Simulation summary

| Compound | Space group | Case | Method | Electronic density of states near the Fermi level (within about 0.4 eV) [states/eV per atom] |
|---|---|---|---|---|
| As2 Ga2 In5 Sb5 | #160 | at 2 GPa | r²SCAN | 0.046 |
| Ag1 Ir2 Mo2 Pt1 W2 | #6 | 2 + 2 superlattice | SG4 | 0.569 |